DFT results

Within DFT (r2SCAN), AgZn3Ga (Cmcm) is found to have an energy above the hull (EAH) of 54 meV per atom, a cohesive energy of 2.00 eV/atom, a N(E_F) of 0.20 per eV per atom, a band value of the electronic specific heat coefficient of 2.35 mJ/(mol K²) and a theoretical density of 7.92 g/cm3.

Within DFT (r2SCAN), Sc2VGaN (P4/mmm) is found to have an energy above the hull (EAH) of 72 meV per atom, a cohesive energy of 5.18 eV/atom, a N(E_F) of 0.47 per eV per atom, a band value of the electronic specific heat coefficient of 5.55 mJ/(mol K²) and a theoretical density of 4.85 g/cm3.

Y4AuTe2Se (P2/m) was studied in r2SCAN+rVV10, where its energy above the hull (EAH) equals 23 meV per atom, its cohesive energy equals 5.15 eV/atom, its N(E_F) equals 0.56 per eV per atom, its band value of the electronic specific heat coefficient equals 10.64 mJ/(mol K²), its theoretical density equals 6.80 g/cm3 and its formation energy per atom including spin-orbit coupling equals -1.552 eV/atom.

LaRhPdSnSb (P4/nmm) was studied in DFT (r2SCAN), where its energy above the hull (EAH) equals 7 meV per atom, its cohesive energy equals 4.81 eV/atom, its N(E_F) equals 0.45 per eV per atom, its band value of the electronic specific heat coefficient equals 5.25 mJ/(mol K²), its theoretical density equals 8.79 g/cm3 and its formation energy per atom including spin-orbit coupling equals -0.945 eV/atom.

V6Mo2Mn (C2/m) was studied in DFT (r2SCAN), where its energy above the hull (EAH) equals 62 meV per atom, its cohesive energy equals 4.78 eV/atom, its N(E_F) equals 0.89 per eV per atom, its band value of the electronic specific heat coefficient equals 18.81 mJ/(mol K²) and its theoretical density equals 7.55 g/cm3.

Within DFT (r2SCAN), YSc2Sn (P4/mmm) is found to have an energy above the hull (EAH) of 102 meV per atom, a cohesive energy of 4.33 eV/atom, a N(E_F) of 0.64 per eV per atom, a band value of the electronic specific heat coefficient of 6.04 mJ/(mol K²), a theoretical density of 4.93 g/cm3 and a formation energy per atom including spin-orbit coupling of -0.469 eV/atom.

MnCo3 (P4/mmm) was studied in DFT (r2SCAN), where its energy above the hull (EAH) equals 0.0 meV per atom, its cohesive energy equals 4.48 eV/atom, its N(E_F) equals 0.47 per eV per atom, its band value of the electronic specific heat coefficient equals 4.44 mJ/(mol K²) and its theoretical density equals 8.35 g/cm3.

AuGa5 (C2/m) was studied in DFT (r2SCAN), where its energy above the hull (EAH) equals 113 meV per atom, its cohesive energy equals 2.94 eV/atom, its N(E_F) equals 0.30 per eV per atom, its band value of the electronic specific heat coefficient equals 4.32 mJ/(mol K²), its theoretical density equals 8.31 g/cm3 and its formation energy per atom including spin-orbit coupling equals -0.010 eV/atom.

Within r2SCAN+rVV10, ZrCl (P-3m1) is found to have an energy above the hull (EAH) of 74 meV per atom, a cohesive energy of 5.16 eV/atom, a N(E_F) of 0.40 per eV per atom, a band value of the electronic specific heat coefficient of 1.86 mJ/(mol K²) and a theoretical density of 4.75 g/cm3.

SrIn2NpCl8 (P2/m) was studied in r2SCAN+rVV10, where its energy above the hull (EAH) equals 122 meV per atom, its cohesive energy equals 3.84 eV/atom, its N(E_F) equals 0.32 per eV per atom, its band value of the electronic specific heat coefficient equals 9.1 mJ/(mol K²), its theoretical density equals 4.25 g/cm3 and its formation energy per atom including spin-orbit coupling equals -1.938 eV/atom.

Within DFT (r2SCAN), ScCrPt4Ga2 (P4/mmm) is found to have an energy above the hull (EAH) of 58 meV per atom, a cohesive energy of 5.30 eV/atom, a N(E_F) of 0.13 per eV per atom, a band value of the electronic specific heat coefficient of 2.48 mJ/(mol K²), a theoretical density of 13.9 g/cm3 and a formation energy per atom including spin-orbit coupling of -0.784 eV/atom.

Within DFT (r2SCAN), ordered Mg0.5Zn1.5Ga (Immm) is found to have an energy above the hull (EAH) of 36 meV per atom, a cohesive energy of 2.02 eV/atom, a N(E_F) of 0.26 per eV per atom, a band value of the electronic specific heat coefficient of 1.80 mJ/(mol K²) and a theoretical density of 5.91 g/cm3.

Within DFT (r2SCAN), Ag4AuIn (Cmmm) is found to have an energy above the hull (EAH) of 16 meV per atom, a cohesive energy of 2.97 eV/atom, a N(E_F) of 0.27 per eV per atom, a band value of the electronic specific heat coefficient of 3.90 mJ/(mol K²), a theoretical density of 11.41 g/cm3 and a formation energy per atom including spin-orbit coupling of -0.085 eV/atom.

YGaBr (P-3m1) was studied in r2SCAN+rVV10, where its energy above the hull (EAH) equals 0.0 meV per atom, its cohesive energy equals 4.38 eV/atom, its N(E_F) equals 0.18 per eV per atom, its band value of the electronic specific heat coefficient equals 1.29 mJ/(mol K²) and its theoretical density equals 5.14 g/cm3.

GdMg2Ag (Fm-3m) was studied in DFT (r2SCAN), where its energy above the hull (EAH) equals 134 meV per atom, its cohesive energy equals 2.64 eV/atom, its N(E_F) equals 0.39 per eV per atom, its band value of the electronic specific heat coefficient equals 3.68 mJ/(mol K²) and its theoretical density equals 5.92 g/cm3.

Ca8Mg2Pd (C2/m) was studied in DFT (r2SCAN), where its energy above the hull (EAH) equals 56 meV per atom, its cohesive energy equals 2.33 eV/atom, its N(E_F) equals 1.00 per eV per atom, its band value of the electronic specific heat coefficient equals 25.9 mJ/(mol K²) and its theoretical density equals 2.08 g/cm3.

Within DFT (r2SCAN), CuAg2 (I4/mmm) is found to have an energy above the hull (EAH) of 62 meV per atom, a cohesive energy of 3.15 eV/atom, a N(E_F) of 0.27 per eV per atom, a band value of the electronic specific heat coefficient of 1.92 mJ/(mol K²) and a theoretical density of 10.08 g/cm3.

HfPdAu (Cmmm) was studied in DFT (r2SCAN), where its energy above the hull (EAH) equals 29 meV per atom, its cohesive energy equals 5.41 eV/atom, its N(E_F) equals 0.25 per eV per atom, its band value of the electronic specific heat coefficient equals 1.77 mJ/(mol K²), its theoretical density equals 15.19 g/cm3 and its formation energy per atom including spin-orbit coupling equals -0.801 eV/atom.

Ag6MoBr12 (R-3) was studied in r2SCAN+rVV10, where its energy above the hull (EAH) equals 28 meV per atom, its cohesive energy equals 2.70 eV/atom, its N(E_F) equals 0.25 per eV per atom, its band value of the electronic specific heat coefficient equals 11.0 mJ/(mol K²) and its theoretical density equals 5.58 g/cm3.

Fe2Co2Ni (I4/mmm) was studied in DFT (r2SCAN), where its energy above the hull (EAH) equals 88 meV per atom, its cohesive energy equals 4.78 eV/atom, its N(E_F) equals 0.69 per eV per atom, its band value of the electronic specific heat coefficient equals 8.15 mJ/(mol K²) and its theoretical density equals 8.43 g/cm3.

CuAg4Ga2 (Cmmm) was studied in DFT (r2SCAN), where its energy above the hull (EAH) equals 89 meV per atom, its cohesive energy equals 2.96 eV/atom, its N(E_F) equals 0.29 per eV per atom, its band value of the electronic specific heat coefficient equals 4.69 mJ/(mol K²) and its theoretical density equals 8.93 g/cm3.

Within DFT (r2SCAN), Y2RhSi (Amm2) is found to have an energy above the hull (EAH) of 31 meV per atom, a cohesive energy of 5.48 eV/atom, a N(E_F) of 0.59 per eV per atom, a band value of the electronic specific heat coefficient of 5.56 mJ/(mol K²) and a theoretical density of 5.85 g/cm3.

Within DFT (r2SCAN), LiCe2HfS5 (Cmc21) is found to have an energy above the hull (EAH) of 43 meV per atom, a cohesive energy of 5.48 eV/atom, a N(E_F) of 0.44 per eV per atom, a band value of the electronic specific heat coefficient of 9.27 mJ/(mol K²), a theoretical density of 5.51 g/cm3 and a formation energy per atom including spin-orbit coupling of -2.067 eV/atom.

La2Ni2Pt5In (P4/mbm) was studied in DFT (r2SCAN), where its energy above the hull (EAH) equals 10 meV per atom, its cohesive energy equals 5.63 eV/atom, its N(E_F) equals 0.70 per eV per atom, its band value of the electronic specific heat coefficient equals 16.4 mJ/(mol K²), its theoretical density equals 13.82 g/cm3 and its formation energy per atom including spin-orbit coupling equals -0.806 eV/atom.